Computed values

HSE06 predicts that Al in place of Ge or Si at the interface of Si on Si0.75Ge0.25(001) (1.66×10¹⁴ per cm²) (remark: the alloy is an ordered stand-in) has a segregation energy (from the interior of Si0.75Ge0.25) of 0.00 eV, a segregation energy (from the interior of Si) of -0.18 eV and a partition energy (inside Si less inside Si0.75Ge0.25) of 0.17 eV. MACE-MPA-0 (machine-learned potential) gives Nb3Ir (Pm-3n) (+0.5% biaxial strain in the (001) plane) (remark: without LO-TO splitting) a highest zone-center phonon of 237 cm-1. r2SCAN predicts that Mg2TaPd8 (C2/m) has a colour CIELAB (L*) of 82, a colour CIELAB (a*) of -1, a colour CIELAB (b*) of -2 and a colour CIELAB (C*) of 3. r2SCAN gives TiGeSi (Fdd2) a bulk modulus of 135 GPa. CAM-B3LYP gives In6P2As3Sb (Pmm2) a calculated band gap of 2.34 eV. r2SCAN+rVV10 gives HgGa2Se2 (R-3m) an elastic constant (C11) of 78.8 GPa, an elastic constant (C12) of 20.8 GPa, an elastic constant (C13) of 9.9 GPa, an elastic constant (C33) of 30.0 GPa, an elastic constant (C44) of 6.4 GPa and an elastic constant (C14) of 4.0 GPa. r2SCAN+U gives cuprous ferrite (P3m1) a density of 5.25 g/cm³ and an energy above competing phases of 233 meV/atom. Measurements on CuFeO2 (delafossite, R-3m) find a density of 5.41 g/cm³ (natural mineral). HSE06 predicts that NaCrF4 (P21/c) has a calculated band gap of 5.08 eV. r2SCAN gives LaCuGe (P63/mmc) a unscreened plasma energy of free electrons of 1.90 eV, a least unscreened plasma energy over polarisations of 1.01 eV, a lowest plasmon of 13.60 eV, a sunlight absorbed by an opaque piece of 51 %, a daylight through a 10 nm film of 35 % and a width of hyperbolic range of 0.00 eV. r2SCAN+rVV10 gives La2AuN (Pnma) a mean Bader basin volume (La) of 23.1 Å³, a mean Bader basin volume (Au) of 37.3 Å³ and a mean Bader basin volume (N) of 17.3 Å³. r2SCAN predicts that a neutral Rh-on-Ru antisite in RuRh3 (I4/mmm) (32-atom cell) has a density of states within about 0.4 eV of the Fermi level of 1.181 states/eV per atom. HSE06 gives K3LiZn2F9 (P-3m1) a calculated gap of one spin of 8.29 eV. r2SCAN gives Bi2BeTa2O9 (Cc) a bulk modulus of 120 GPa. HSE06 gives Sr2PrSbO6 (P21/c) (remark: 4f levels left out) a calculated band gap of 5.48 eV. SevenNet-0+D3(BJ) (machine-learned potential) gives Sr2CaNAs (Imma) a formation energy of -1.07 eV/atom. r2SCAN+rVV10 gives RbSbS2 (P-1) a bulk over shear modulus of 1.80, a longitudinal sound speed of 3.12 km/s, a transverse sound speed of 1.77 km/s, a mean sound speed of 1.96 km/s, a Debye temperature of 190 K and a minimum lattice thermal conductivity of 0.39 W/(m K). r2SCAN predicts that MgPd12In3 (P4/mmm) has a mean Bader charge (Mg) of 1.62 e, a mean Bader charge (Pd) of -0.35 e and a mean Bader charge (In) of 0.85 e. PET-OMAD-S (machine-learned potential) gives Sc3C2 (R-3c) a lowest optical phonon at the zone centre (negative if imaginary) of 195.9 cm⁻¹. r2SCAN+rVV10 gives GaTeCl (Pnnm) (at T = 600 K) a lattice thermal conductivity of 1.0 W/(m K), an isotopically pure lattice thermal conductivity of 1.0 W/(m K), a lattice thermal conductivity in 100 nm grains of 0.84 W/(m K), a lattice thermal diffusivity of 0.71 mm²/s, an isochoric heat capacity of 1.42 MJ/(m³ K) and a heat capacity weighted anharmonic linewidth percent of frequency of 5.0. r2SCAN predicts that TiAgB (R3m) has an interband ε2 (3 eV) of 13 and an interband ε2 (5 eV) of 7.4. r2SCAN gives CaAgScSe3 (P21/m) an energy above hull of 50 meV/atom, a cohesive energy of 4.34 eV/atom and a density of 5.17 g/cm³. r2SCAN predicts that Sc3IrAl3Ge2 (P-62m) has a states at the Fermi level per eV per atom of its element (Sc 3d) of 0.52, a states at the Fermi level per eV per atom of its element (Ir 5d) of 0.20, a states at the Fermi level per eV per atom of its element (Al 3p) of 0.13, a states at the Fermi level per eV per atom of its element (Ge 4s) of 0.009 and a states at the Fermi level per eV per atom of its element (Ge 4p) of 0.059. r2SCAN gives CrB-type tantalum monoboride (+1.6% biaxial strain parallel to (001), zero out-of-plane strain) a calculated band gap of 0.00 eV. In the lab, unstrained TaB (Cmcm) shows a band gap of 0 eV (a metal, no gap). r2SCAN gives C15 Laves phase CeMg2 a mean Bader basin volume (Ce) of 31.1 Å³ and a mean Bader basin volume (Mg) of 25.9 Å³. HSE06 gives interstitial H in Ca9CdO10 (C2/m) a transition level above valence band (+1/-1) of 3.76 eV and a transition level below conduction band (+1/-1) of 1.33 eV. r2SCAN+rVV10 shifted to the HSE06 gap gives C12H12Ho2N2O16 (P-1) a refractive index at 589 nm (at 43° from a) of 1.60, a refractive index at 589 nm (at 11° from b) of 1.71 and a refractive index at 589 nm (at 23° from c) of 1.75. r2SCAN gives Zr3Mn2Pd (P4/mmm) an interband ε2 (0.5 eV) of 49, an interband ε2 (0.75 eV) of 39, an interband ε2 (1 eV) of 32, an interband ε2 (1.25 eV) of 24, an interband ε2 (1.5 eV) of 21 and an interband ε2 (2 eV) of 17. r2SCAN+U gives ErMn2O5 (Pbam) a bulk modulus of 181 GPa. r2SCAN gives the (10-10) surface of DyCuO2 (P63/mmc) (remark: 4f levels left out) a surface ionization energy of 4.88 eV. r2SCAN gives fluorite-type dysprosium dihydride a reflectance (450 nm) of 29 %, a reflectance (550 nm) of 20 %, a reflectance (633 nm) of 7 % and a reflectance (650 nm) of 4 %. r2SCAN gives U2Ni3PtSi4 (P-4m2) a plasma frequency of 2.15 eV, a rms Fermi velocity of 1.99 ×10⁵ m/s, a resistivity times mean free path of 23.2 ×10⁻¹⁶ Ω m², a lowest plasma frequency of 1.55 eV, a highest plasma frequency of 2.40 eV and a resistivity times mean free path along best axis of 19.8 ×10⁻¹⁶ Ω m². r2SCAN with HSE06 band edges predicts that a substitutional N impurity at the O site in Ba2LaTaO6 (C2/m) (8j site at (0.04, 0.27, 0.31), most favorable growth conditions for the defect) (remark: further charges may be stable) has a formation energy with Fermi level at valence band top (charge +3) of -3.06 eV, a formation energy with Fermi level at valence band top (charge +2) of -1.82 eV, a formation energy with Fermi level at valence band top (charge +1) of 0.09 eV, a formation energy with Fermi level at valence band top (charge 0) of 2.16 eV and a formation energy with Fermi level at valence band top (charge -1) of 4.18 eV.